Calculated properties

triclinic Li3Ti2V3O10 in #2
functional: r2SCAN+U
cell volume V: 182.3 Å³
number of formula units Z: 1
volume per atom: 10.13 Å³